According to QSGW with the vertex, BeMgTe₄Zn₂ (Pc, monoclinic) has a quasiparticle band gap from QSGW including vertex corrections of 3.29 eV and a minimum direct band gap from QSGW with vertex corrections of 3.29 eV.